Simulation summary

γ-AlTi (P4/mmm) was studied in PET-OMat-S (machine-learned potential), where its volume of the unit cell equals 32.46 Å³ and its number of atoms in the cell equals 2.
pilsenite (Bi$_{4}$Te$_{3}$) was studied in DFT (LDA), where its volume of the unit cell (hexagonal axes) equals 699.5 Å³ and its number of atoms in the cell equals 21.
Within DFT-PBEsol, monoclinic ULi$_{2}$Te$_{3}$ (C2/m) is found to have a volume of the unit cell (Z = 4) of 640.0 Å³.
Within DFT-PBE, tetragonal SnZrO$_{4}$ (I4$_{1}$/a) is found to have a volume of the unit cell (24 atoms) of 282.7 Å³.
B3AlNP3 (Amm2) was studied in DFT-r2SCAN, where its volume of the unit cell equals 188.2 Å³ and its number of formula units Z equals 2.
In2Ga2BAs5 (R3m) was studied in DFT-PBEsol, where its volume of the unit cell (hexagonal axes) equals 689.5 Å³, its number of formula units Z equals 3 and its volume per atom equals 22.98 Å³.
MoSnO2 (P3m1) was studied in r²SCAN+rVV10, where its volume of the unit cell (Z = 1) equals 53.25 Å³.
Ru5Pt (Pmmn) was studied in DFT-r2SCAN, where its volume of the unit cell equals 166.0 Å³ and its number of atoms in the cell equals 12.
Within PET-OMat-S (machine-learned potential), cubic CoFeWSi (F$\bar{4}$3m) is found to have a volume of the unit cell of 196.8 Å³ and a number of formula units Z of 4.
Within rev-vdW-DF2, gray As (R-3m) is found to have a volume of the unit cell (hexagonal axes) of 131.7 Å³ and a number of atoms in the cell of 6.
Within DFT-PBE, K2PtO2 (Immm) is found to have a volume of the unit cell of 171.8 Å³ and a number of formula units Z of 2.
Within DFT-r2SCAN, rhombohedral Rh$_{12}$YB$_{6}$ (R$\bar{3}$m) is found to have a volume of the unit cell (hexagonal axes, 57 atoms) of 710.2 Å³.
Within AM05, zinc-blende SrO is found to have a volume of the unit cell of 171.4 Å³ and a number of formula units Z of 4.
Within RPBE, α-Co$_{2}$Si is found to have a volume of the unit cell of 130.7 Å³ and a number of atoms in the cell of 12.
tetragonal ZrLaSiH (P4/nmm) was studied in DFT-r2SCAN, where its volume of the unit cell (8 atoms) equals 158.6 Å³.
Within DFT-r2SCAN, SrCu2Si (P63/mmc) is found to have a volume of the unit cell of 156.2 Å³, a number of atoms in the cell of 8 and a volume per atom of 19.52 Å³.
orthorhombic AlIr$_{2}$Y$_{2}$ (Immm) was studied in DFT-r2SCAN, where its volume of the unit cell (10 atoms) equals 201.7 Å³.
FeB-type NiY was studied in PET-OMAD-S (machine-learned potential), where its volume of the unit cell (8 atoms) equals 154.9 Å³ and its volume per atom equals 19.36 Å³.
Within PET-MAD-S 1.6 (machine-learned potential), monoclinic BiSc$_{6}$Sb$_{2}$Se$_{3}$ (C2/m) is found to have a volume of the unit cell (Z = 2) of 553.9 Å³ and a volume per atom of 23.08 Å³.
Within HSE06+D3(BJ), SbO2IF8 (P21/c) is found to have a volume of the unit cell of 685.3 Å³, a number of formula units Z of 4 and a volume per atom of 14.28 Å³.
Within PET-OMAD-S (machine-learned potential), CaPN (P21/m) is found to have a volume of the unit cell of 97.73 Å³ and a number of atoms in the cell of 6.
Within DFT-PBEsol, tetragonal Mo$_{5}$Ti$_{2}$Ta (P4$_{2}$/mmc) is found to have a volume of the unit cell of 248.1 Å³ and a number of atoms in the cell of 16.
Within RPBE, β-brass (CuZn) (Pm-3m) is found to have a volume of the unit cell of 27.02 Å³ and a number of formula units Z of 1.
K3NbO2(O2)2 (Imm2) was studied in r²SCAN+rVV10, where its volume of the unit cell (Z = 2) equals 370.2 Å³.
OsRhSb5Se (P1) was studied in r²SCAN+rVV10, where its volume of the unit cell equals 387.7 Å³ and its number of formula units Z equals 2.
Within MACE-MPA-0+D3(BJ) (machine-learned potential), 4H-SnS$_{2}$ (P6$_{3}$mc) is found to have a volume of the unit cell (Z = 2) of 133.1 Å³.
Within AM05, cubic AlPd$_{7}$ (Fm$\bar{3}$m) is found to have a volume of the unit cell (32 atoms) of 458.5 Å³.
zinc-blende CdSe (F$\bar{4}$3m) was studied in DFT-PBEsol, where its volume of the unit cell (8 atoms) equals 226.0 Å³.
CaMgSi (Pnma) was studied in r²SCAN+D3, where its volume of the unit cell (Z = 4) equals 267.8 Å³ and its volume per atom equals 22.32 Å³.
Within rev-vdW-DF2, cubic BSe (Fm$\bar{3}$m) is found to have a volume of the unit cell (8 atoms) of 104.3 Å³.
TaFeNi2 (I4/mmm) was studied in PET-OMat-S (machine-learned potential), where its volume of the unit cell equals 99.98 Å³ and its number of formula units Z equals 2.
monoclinic Hf$_{2}$Ga$_{2}$O$_{7}$ (C2/m) was studied in DFT-PBEsol, where its volume of the unit cell equals 267.3 Å³ and its number of atoms in the cell equals 22.